r2SCAN+rVV10 gives a (132)-oriented surface of triclinic Sb<sub>2</sub>F<sub>13</sub> (P-1) (top layer F (out of Sb<sub>2</sub>F<sub>9</sub>), then half a layer of F, Sb<sub>2</sub>F<sub>8</sub> (out of Sb<sub>2</sub>F<sub>9</sub>), half a layer of F and 2 F and, on the other side, top layer half a layer of F, then F (out of Sb<sub>2</sub>F<sub>9</sub>), 2 F, half a layer of F, Sb<sub>2</sub>F<sub>8</sub> (out of Sb<sub>2</sub>F<sub>9</sub>) and 2 F) (remark: The work function lies outside the usual range, so it may be wrong) a surface energy averaged over both terminations of 0.14 J/m2 and an average isotropic surface stress (positive = tensile) of 0.0 N/m. r2SCAN+rVV10 gives the (100) surface of BaGeS3 (P21/c) (ending in S over Ba) a surface energy averaged over both terminations of 0.37 J/m2, an occupied surface-state level above the bulk VBM of 0.21 eV and an average isotropic surface stress (positive = tensile) of 0.5 N/m. r²SCAN predicts that a (100)-oriented surface of cubic Ni<sub>2</sub>Sc (Fd-3m) (top layer Sc, then 2 Ni and, on the other side, top layer 2 Ni, then Sc) has a surface energy averaged over both terminations of 2.15 J/m2 and an average isotropic surface stress (positive = tensile) of 2.0 N/m. r²SCAN gives a (010)-oriented surface of orthorhombic ordered ScSe<sub>0.25</sub>S<sub>0.75</sub> (Cmmm) (top layer Sc, then 2 S and, on the other side, top layer Sc<sub>2</sub>SeS, then Sc) a surface energy averaged over both terminations of 0.61 J/m2 and an average isotropic surface stress (positive = tensile) of 2.1 N/m.